Within r2SCAN, Rh5CuIn4 [P4/mmm] is found to have a Re ε_r at 633 nm wavelength of -1.7 and an imaginary part of the dielectric constant at a wavelength of 633 nm of 18. Within r2SCAN, CaNi4Zn [F-43m] is found to have a Re ε_r at 633 nm wavelength of -11 and an imaginary part of the dielectric constant at a wavelength of 633 nm of 20.